DFT results

inverse Heusler Mn2RuSn [F-43m, #216] was studied in r²SCAN, where its cell volume V (16 atoms) equals 251.3 Å³.

Within r²SCAN+rVV10, indium niobium sulfide (InNb2S4) [Imm2, #44] is found to have a unit-cell volume of 304.8 Å³ and a number of atoms in the cell of 14.

Within PBEsol+D3, Na4Br3Cl [Pm-3m, #221] is found to have a unit cell volume of 194.5 Å³ and a number of formula units Z of 1.

BaCuTeF [P4/nmm, #129] was studied in r²SCAN+rVV10, where its volume of the unit cell (Z = 2) equals 180.2 Å³ and its volume per atom equals 22.53 Å³.

Within r²SCAN+SOC, ZrSF2 [P4/mmm, #123] is found to have a unit cell volume (Z = 1) of 85.01 Å³.

Within r²SCAN+U, MnAl2TeO8 [Cmmm, #65] is found to have a unit cell volume (Z = 2) of 230.6 Å³ and a volume per atom of 9.610 Å³.

Within HSE06, Ti4CN2 [I4/mmm, #139] is found to have a volume of the unit cell of 151.4 Å³ and a number of atoms in the cell of 14.

Within LDA, barium lead zirconium oxide (BaPbZr2O6) [Cm, #8] is found to have a cell volume of 284.6 Å³ and a number of formula units Z of 2.

intermetallic Ba2MgInAl6 [C222, #21] was studied in vdW-DF3-opt2, where its cell volume V equals 497.2 Å³ and its number of formula units Z equals 2.

Within PBEsol, intermetallic Nb2AlMo [P4/mmm, #123] is found to have a unit cell volume (4 atoms) of 65.93 Å³.

BiSe (bismuth monoselenide) [P63/mmc, #194] was studied in PBE+D3(BJ), where its cell volume equals 107.0 Å³ and its number of formula units Z equals 2.

Within PBEsol+D3(BJ), intermetallic Al4Pb [I4/m, #87] is found to have a unit cell volume (10 atoms) of 189.8 Å³.

Pb7Sb2F20 [Imm2] was studied in r²SCAN+rVV10, where its unit cell volume equals 937.3 Å³ and its number of atoms in the cell equals 58.

intermetallic Cu2AuSn [P4/mmm, #123] was studied in MACE-MPA-0 (machine-learned potential), where its volume of the unit cell (4 atoms) equals 64.65 Å³.

Within r²SCAN, Mg2Cd6S5Se3 [P3m1, #156] is found to have a unit cell volume of 415.8 Å³, a number of formula units Z of 1 and a volume per atom of 25.99 Å³.

intermetallic Y3Fe2Ni7 [R-3m, #166] was studied in r²SCAN, where its unit cell volume (hexagonal axes) equals 523.4 Å³ and its number of formula units Z equals 3.

Within r²SCAN, strontium tungsten oxide (Sr3W2O9) [R-3m, #166] is found to have a unit cell volume (hexagonal axes) of 539.3 Å³, a number of atoms in the cell of 42 and a volume per atom of 12.84 Å³.

Within r²SCAN+rVV10, In7GaBi2 [C2/c] is found to have a conventional cell volume of 1088 Å³ and a number of formula units Z of 4.

intermetallic Pd2PtAgAu4 [P4/mmm, #123] was studied in r²SCAN, where its cell volume V equals 131.7 Å³, its number of atoms in the cell equals 8 and its volume per atom equals 16.46 Å³.

Within HSE06+D3, YHBrI [P63mc, #186] is found to have a conventional cell volume (Z = 2) of 198.6 Å³.

Within HSEsol+SOC, cesium silver oxide (CsAgO2) [C2/c, #15] is found to have a volume of the conventional unit cell (Z = 4) of 379.3 Å³.

PbCd5Te2S4 [P1, #1] was studied in PBEsol+D3(BJ), where its conventional cell volume equals 330.6 Å³, its number of atoms in the cell equals 12 and its volume per atom equals 27.55 Å³.

Within LDA, rock-salt scandium monoselenide is found to have a volume of the conventional unit cell of 153.1 Å³, a number of atoms in the cell of 8 and a volume per atom of 19.14 Å³.

Within SevenNet-l3i5 (machine-learned potential), intermetallic Ce3In [Pm-3m, #221] is found to have a conventional cell volume (Z = 1) of 112.3 Å³ and a volume per atom of 28.08 Å³.